Calculated properties

We ran r2SCAN meta-GGA on barium metaniobate (#20) and found that its low-frequency dielectric constant is 47.7. When BaNb2O6 (orthorhombic) is measured, the static permittivity is 30 (ceramic, at microwave frequency).
We ran r²SCAN+U and HSE06 on Nb$_2$Ni$_4$O$_9$ (#60) and found that its low-frequency dielectric constant is 14.6.
When Sr2OI2 (Ibam) (+1% biaxial strain in the (100) plane) is calculated with DFT (PBEsol), the low-frequency dielectric constant is 10.6.
We ran DFT (PBEsol) on AsCaClSr (#160) and found that its low-frequency dielectric constant is 14.9.
We ran r2SCAN meta-GGA on Sc3BO6 (Cmc21) and found that its low-frequency dielectric constant is 16.2.
When ZnSiO3 (Ibam) (+2% uniaxial strain along [001], other dimensions held) is calculated with r2SCAN meta-GGA, the low-frequency dielectric constant is 5.4.
When Ag$_2$C$_3$CuN$_3$S$_3$ (#8) is calculated with DFT (PBEsol), the low-frequency dielectric constant is 5.9.
We ran DFT (PBEsol) on BiRhZr (#216) (-2% biaxial strain in the (001) plane) and found that its low-frequency dielectric constant is 24.8.
When calcium squarate (#141) is calculated with r²SCAN+D3(BJ), the low-frequency dielectric constant is 7.5.
We ran DFT (PBEsol) on lithium tetraselenophosphate (#31) (at 3 GPa) and found that its low-frequency dielectric constant is 7.5.
When O$_{14}$Ru$_3$Sr$_6$ (#143) is calculated with PBEsol+U, the low-frequency dielectric constant is 13.5.
We ran DFT (PBEsol) on CuBS2 (I-42d) and found that its low-frequency dielectric constant is 9.7.
We ran DFT (PBEsol) on ordered In$_{0.8}$Al$_{0.2}$P (#44) (remark: doubtful) and found that its low-frequency dielectric constant is 13.3.
When As$_4$Ba$_3$Mg$_2$Sr (#8) is calculated with r2SCAN meta-GGA, the low-frequency dielectric constant is 15.5.
When BaSe$_4$Sm$_2$ (#62) is calculated with r²SCAN and r²SCAN+rVV10, the low-frequency dielectric constant is 15.6.
We ran r2SCAN meta-GGA on disodium disilicate (#4) and found that its low-frequency dielectric constant is 4.9.
When BiMg$_2$O$_6$V (#62) is calculated with HSE06+D3, the low-frequency dielectric constant is 12.0.
When Mo$_2$O$_{11}$PbSe$_2$ (#2) is calculated with r²SCAN and r²SCAN+rVV10, the low-frequency dielectric constant is 17.9.
When Cr$_2$OSe (#11) is calculated with r²SCAN and HSE06, the low-frequency dielectric constant is 12.2.
We ran r2SCAN meta-GGA on BeCdTe$_4$Zn$_2$ (#8) and found that its low-frequency dielectric constant is 10.3.
We ran r²SCAN and r²SCAN+rVV10 on BiOSe$_2$Y (#129) and found that its low-frequency dielectric constant is 94.6.
We ran DFT (PBEsol) on ordered In$_{0.75}$Al$_{0.25}$P (#160) (+0.75% shear strain between [11-20] and [0001]) (remark: doubtful) and found that its low-frequency dielectric constant is 13.0.
When RbGeB3O7 (Pna21) is calculated with r2SCAN meta-GGA, the low-frequency dielectric constant is 5.5.
We ran r2SCAN meta-GGA on yttrium metaborate (#72) and found that its low-frequency dielectric constant is 8.2.